Computed values

According to r²SCANh, orthorhombic Lu$_2$W$_3$O$_{12}$ has a unit cell volume (68 atoms) of 1371 Å³.
At the PBEsol level, Mn$_2$AlIn (space group P4/mmm) shows a unit cell volume of 58.28 Å³ and a number of formula units Z of 1.